With r²SCAN, we obtain for cubic Rb2NdPuO6 (Fm-3m) a μ_net without 4f moments of 0.00 μB per formula unit.